{"formula": "Sr3CaO12", "sg": "C2", "xc": "DFT-HSE06", "avg. distance from Sr to its 12 NNs [angstrom]": 2.794, "avg. distance from Ca to its 12 NNs [angstrom]": 2.714}